Cd3ZnS3Se [Pm]
functional: PBEsol
volume of the conventional unit cell (8 atoms): 193.2 Å³

HfSnSi2O8 [I-4m2, #119]
functional: PBE
unit cell volume (24 atoms): 264.4 Å³

VCo3Te4 [P-43m, #215]
functional: PET-OMat-S (machine-learned potential)
volume of the unit cell (Z = 1): 184.5 Å³

Hf5CO8 [P-3m1]
functional: r2SCAN
unit-cell volume: 155.7 Å³
number of formula units Z: 1

ordered K0.2Li0.8Br [I-4, #82]
functional: r2SCAN
volume of the unit cell: 569.0 Å³
number of atoms in the cell: 20

Y3PdZn2 [P-3m1, #164]
functional: PET-OMAD-S (machine-learned potential)
cell volume: 128.3 Å³
number of atoms in the cell: 6

orthorhombic caesium lead bromide
functional: PBEsol
cell volume V (20 atoms): 731.0 Å³

Mg3Hg3Se2Te4 [P3m1, #156]
functional: r2SCAN
unit cell volume (12 atoms): 385.5 Å³

InGaPAs [P3m1, #156]
functional: SevenNet-0+D3(BJ) (machine-learned potential)
unit cell volume: 96.58 Å³
number of formula units Z: 1
volume per atom: 24.14 Å³

PdCu2 [Fd-3m, #227]
functional: optPBE-vdW
cell volume: 319.8 Å³
number of formula units Z: 8
volume per atom: 13.32 Å³

AuRuTe4 [P2/m]
functional: r2SCAN
unit cell volume: 163.0 Å³
number of formula units Z: 1
volume per atom: 27.16 Å³

MgTi2Co2 [P4/mbm, #127]
functional: PBE
unit cell volume: 145.3 Å³
number of formula units Z: 2
volume per atom: 14.53 Å³

Cd3SnSeTe3 [R3m]
functional: PBEsol
conventional cell volume (hexagonal axes): 639.9 Å³
number of formula units Z: 3

BaSr3In2 [Pmc21]
functional: r2SCAN
unit-cell volume: 493.2 Å³
number of formula units Z: 2

InSeBr [P63mc]
functional: PET-OMat-S+D3(BJ) (machine-learned potential)
volume of the conventional unit cell (6 atoms): 169.1 Å³

D022 zirconium trialuminide
functional: SevenNet-l3i5 (machine-learned potential)
conventional cell volume: 141.5 Å³
number of atoms in the cell: 8